{"formula": "orthorhombic BaCl₂", "sg": "Pnma", "xc": "r²SCAN+rVV10", "net moment [μB per formula unit]": 0.00}
{"formula": "Cd₃LaPSe₃", "sg": "R3m", "xc": "r²SCAN+rVV10", "net moment [μB per formula unit]": 0.00}
{"formula": "mullite-type Mn₂LaO₅", "xc": "r²SCAN+U", "net moment [μB per formula unit]": 0.00}
{"formula": "VNb₃Gd₁₂O₂₈", "sg": "C2/m", "xc": "r2SCAN", "remark": "the magnetic order is undecided", "net moment [μB per formula unit]": 0.00}
{"formula": "PtNbTi₂", "sg": "Ama2", "xc": "r2SCAN", "net moment [μB per formula unit]": 0.00}
{"formula": "Ag₂Pd₂Ni", "sg": "R3̄m", "xc": "r2SCAN", "net moment [μB per formula unit]": 0.00}
{"formula": "ZnCu₂As₂", "sg": "P1", "xc": "r²SCAN+rVV10", "net moment [μB per formula unit]": 0.00}
{"formula": "ThNi2Ge2", "sg": "I4/mmm", "xc": "r2SCAN", "net moment [μB per formula unit]": 0.00}
{"formula": "Mn₃Se₂S₄", "sg": "Pbca", "xc": "r2SCAN", "net moment [μB per formula unit]": 0.00}
{"formula": "Cr₄ZrP₂", "sg": "P4₂/mnm", "xc": "PBE", "net moment [μB per formula unit]": 0.00}
{"formula": "Al₅CoMn", "sg": "Cmcm", "xc": "r2SCAN", "net moment [μB per formula unit]": 0.00}
{"formula": "Zn₃S₂Cl₂", "sg": "Pmmm", "xc": "r2SCAN", "net moment [μB per formula unit]": 0.00}
{"formula": "VBr₃", "sg": "Ama2", "xc": "r²SCAN+U+rVV10", "net moment [μB per formula unit]": 2.0}
{"formula": "Na₃GdB₂O₆", "sg": "P2₁/c", "xc": "r2SCAN", "net moment [μB per formula unit]": 7.00}
{"formula": "VMgO₃", "sg": "Cmcm", "xc": "vdW-DF", "remark": "other calculations of this phase find no net moment", "net moment [μB per formula unit]": 1.0}
{"formula": "SrB2C8", "sg": "C2/c", "xc": "HSE06", "net moment [μB per formula unit]": 0.00}